DFT results

[r2SCAN+rVV10] I4/mmm MoSi2(001) on I41/a ZrGeO4(001) (remark: this method failed a lab check: work of separation): work per unit area to separate the interface into two free surfaces = 1.87 J m-2
[r2SCAN+rVV10] hexagonal Re(10-10)/orthorhombic BaTiO3(100) (remark: this method failed a lab check: work of separation): work per unit area to separate the interface into two free surfaces = 2.48 J m-2
[r2SCAN+rVV10] Pnma LaAsTe(101) on P4/nmm NaMgAs(001): work per unit area to separate the interface into two free surfaces = 0.584 J m-2, smallest cross-interface atomic separation = 2.85 Å, interfacial dipole = 0.906 eV
[r2SCAN+rVV10] Pnma MoO3(100) on P-4m2 Ga2AsP(100) [zincblende (110)]: work per unit area to separate the interface into two free surfaces = 0.48 J m-2, smallest cross-interface atomic separation = 1.98 Å, interfacial dipole = 1.15 eV
[r2SCAN+rVV10] Fd-3m LiGa(100) on I4/mmm Pt2Si(100): work per unit area to separate the interface into two free surfaces = 2.52 J m-2, smallest cross-interface atomic separation = 2.45 Å, junction contact potential = -1.64 eV
[r2SCAN+rVV10] Bi(0001)/Ni2B(112) (CuAl2 type): reversible work per unit area to separate the interface into two free surfaces = 1.67 J m-2, min(W_sep, 2γ_metal) = 0.62 J m-2, Young contact angle θ_Y = 0 deg, interface spacing = 1.32 Å
[r2SCAN+rVV10] antifluorite Rh2P(111)/trigonal Ni2In3(0001): work per unit area to separate the interface into two free surfaces = 2.04 J m-2, smallest cross-interface atomic separation = 2.47 Å, junction contact potential = 0.31 eV
[r2SCAN+rVV10] Pd(111)/CaWO4(112) (scheelite type) (remark: this method failed a lab check: a work of adhesion's change between two substrates): reversible work per unit area to separate the interface into two free surfaces = 0.75 J m-2, min(W_sep, 2γ_metal) = 0.75 J m-2, Young contact angle θ_Y = 127 deg
[r2SCAN+rVV10] WC-type MoP(10-11)/tetragonal ZnGeP2(110) (remark: this method failed a lab check: work of separation): work per unit area to separate the interface into two free surfaces = 2.21 J m-2
[r2SCAN+rVV10] I4/mmm Ba2ZrS4(001) on F-43m AlP(100): work per unit area to separate the interface into two free surfaces = 0.827 J m-2, smallest cross-interface atomic separation = 2.27 Å, interfacial dipole = -2.57 eV
[r2SCAN+rVV10] monoclinic MoO2(010)/cubic SrTiO3(100) (remark: this method failed a lab check: work of separation): work per unit area to separate the interface into two free surfaces = 1.03 J m-2
[r2SCAN+rVV10] cubic BaF2(110)/rhombohedral GeTe(11-20): work per unit area to separate the interface into two free surfaces = 0.275 J m-2, smallest cross-interface atomic separation = 2.89 Å, interfacial dipole = -0.874 eV
[r2SCAN+rVV10] cubic Li2Te(111)/triclinic Bi4O7(010): work per unit area to separate the interface into two free surfaces = 0.89 J m-2, smallest cross-interface atomic separation = 1.89 Å, interfacial dipole = 0.85 eV
[r2SCAN+rVV10] CuAu(101)/MoB(112) (α-MoB type): reversible work per unit area to separate the interface into two free surfaces = 3.06 J m-2, min(W_sep, 2γ_metal) = 2.81 J m-2, Young contact angle θ_Y = 0 deg, interface spacing = 1.83 Å
[r2SCAN+rVV10] hexagonal Zr(0001)/cubic NiMnSb(111): work per unit area to separate the interface into two free surfaces = 3.33 J m-2, smallest cross-interface atomic separation = 2.54 Å, junction contact potential = 0.61 eV
[r2SCAN+rVV10] monoclinic V2O5(001)/trigonal Pr2O2S(0001): work per unit area to separate the interface into two free surfaces = 0.49 J m-2, smallest cross-interface atomic separation = 2.61 Å, interfacial dipole = 1.99 eV
[r2SCAN+rVV10] I4/mmm MoSi2(001) on Cmcm CaSO4(010) (remark: this method failed a lab check: work of separation): work per unit area to separate the interface into two free surfaces = 0.382 J m-2
[r2SCAN+rVV10] rhombohedral Bi4Se3(0001)/rhombohedral Ni3Se2(01-12): work per unit area to separate the interface into two free surfaces = 0.30 J m-2, smallest cross-interface atomic separation = 2.83 Å, junction contact potential = -0.70 eV
[r2SCAN+rVV10] cubic Cu3Au(100)/monoclinic Ni3Sn4(001): work per unit area to separate the interface into two free surfaces = 2.59 J m-2, smallest cross-interface atomic separation = 2.33 Å, junction contact potential = 0.0907 eV
[r2SCAN+rVV10] Fm-3m Rh2P(110) on Im-3m W(111), fit 3: work per unit area to separate the interface into two free surfaces = 4.43 J m-2, smallest cross-interface atomic separation = 2.33 Å, junction contact potential = 0.613 eV
[r2SCAN+rVV10] fcc Pd(111)/cubic CaO(100) (remark: this method failed a lab check: work of separation): work per unit area to separate the interface into two free surfaces = 1.27 J m-2
[r2SCAN+rVV10] orthorhombic MgTi2O5(110)/cubic SrSe(100): work per unit area to separate the interface into two free surfaces = 0.622 J m-2, smallest cross-interface atomic separation = 2.56 Å, interfacial dipole = 0.237 eV
[r2SCAN+rVV10] Pna21 MgGeN2(010) on F-43m GaAs(110): work per unit area to separate the interface into two free surfaces = 1.19 J m-2, smallest cross-interface atomic separation = 1.91 Å, interfacial dipole = -0.446 eV
[r2SCAN+rVV10] Fm-3m KF(100) on 4H SiC(11-20): work per unit area to separate the interface into two free surfaces = 1.05 J m-2, smallest cross-interface atomic separation = 1.74 Å, interfacial dipole = -4.52 eV